Computed values

1. IrAsP in #14: r2SCAN + SOC (remark: The undoped crystal's own electrons and holes change the coefficient by 10 μV/K or more up to 10¹⁸ per cm³ at 900 K, and the second set's often at heavier doping and lower temperature too. Those values hang on the gap, and on giving electrons and holes the same relaxation time. r2SCAN usually makes a gap too narrow. HSE06 gives these bands a gap of 1.30 eV) undoped Seebeck coefficient (best conducting, 600 K) 604 μV/K, undoped Seebeck coefficient (best conducting, 900 K) 424 μV/K, undoped Seebeck coefficient (second, 600 K) 554 μV/K, undoped Seebeck coefficient (second, 900 K) 400 μV/K, undoped Seebeck coefficient (third, 600 K) -131 μV/K, undoped Seebeck coefficient (third, 900 K) -34 μV/K
2. FeRhGa$_{2}$ in #123: r²SCAN elastic constant (C11) 277 GPa, elastic constant (C12) 89.5 GPa, elastic constant (C13) 122 GPa, elastic constant (C33) 207 GPa, elastic constant (C44) 71.5 GPa, elastic constant (C66) 84.3 GPa
3. LiVPtZn in F-43m: optB88-vdW volume 13.7 Å³/atom
4. Zr$_{2}$TiFe$_{4}$As$_{4}$ in #6: r²SCAN mean Bader basin volume (Zr) 14.1 Å³, mean Bader basin volume (Ti) 10.7 Å³, mean Bader basin volume (Fe) 13.1 Å³, mean Bader basin volume (As) 22.0 Å³
5. Sc4Bi2PSe in P2/m: r²SCAN states at the Fermi level per eV per atom of its element (Sc 3d) 0.62, states at the Fermi level per eV per atom of its element (Bi 6s) 0.003, states at the Fermi level per eV per atom of its element (Bi 6p) 0.15, states at the Fermi level per eV per atom of its element (P 3p) 0.057, states at the Fermi level per eV per atom of its element (Se 4p) 0.045
6. InP0.889As0.111 in F-43m, random alloy: HSE06 calculated band gap with spin-orbit coupling 1.26 eV, calculated gap bowing 0.11 eV
7. K2BaPb4 in C2/c: r²SCAN electrons per atom (filled shells, Pb 6p) 2.9, band centre from the Fermi level (filled shells, Pb 6p) -1.71 eV
8. (112)-oriented BaMgCoF$_{6}$ surface in #15, terminated by 4 F, with MgCo beneath: r2SCAN+U surface energy 0.50 J/m2
9. (01$\bar{1}$1)-oriented BaSn$_{2}$ surface in #164, Sn-terminated, with Ba beneath: r²SCAN tensile surface stress averaged over directions 0.9 N/m
10. Hf$_{2}$AuSb$_{3}$ in #115: r²SCAN bulk modulus 107 GPa
11. orthorhombic BaCu$_{2}$Se$_{2}$: r²SCAN mean static permittivity 16.5, mean polar phonon 19 meV, mean phonon 14 meV
12. FeReF$_{6}$ in #12: r2SCAN+U mean spins with what they induce (Fe) 4 μB, mean spins with what they induce (Re) 3 μB
13. Pd2RuTe2 in Ibam: r²SCAN colour CIELAB (L*) 79, colour CIELAB (a*) 0.00, colour CIELAB (b*) 2, colour CIELAB (C*) 2
14. YPt$_{2}$Ga$_{3}$ in #191: r²SCAN states at the Fermi level per eV per atom of its element (Y 4d) 0.46, states at the Fermi level per eV per atom of its element (Pt 5d) 0.27, states at the Fermi level per eV per atom of its element (Ga 4s) 0.029, states at the Fermi level per eV per atom of its element (Ga 4p) 0.26
15. CuInSiTe$_{4}$ in #82: HSE06 + SOC undoped Seebeck coefficient with scattering by density of states (900 K) 324 μV/K
16. La$_{3}$Mg$_{3}$Pt$_{2}$In in #189: r²SCAN mean Bader charge (La) 1.34 e, mean Bader charge (Mg) 1.33 e, mean Bader charge (Pt) -2.55 e, mean Bader charge (In) -2.91 e